Task: estimate the r2SCAN result for monoclinic Ag$_{2}$Hg$_{2}$Te$_{3}$O$_{12}$ (P2$_{1}$/c).
Answer: field gradient Vzz (Ag) -4.63 ×10²¹ V/m² and field gradient's asymmetry (Ag) 0.52

Q: What does PET-OMat-S (machine-learned potential) give for rhombohedral BeZn$_{4}$SSe$_{4}$ (R3m) (remark: without LO-TO splitting)?
A: The highest zone-center phonon is 513 cm⁻¹.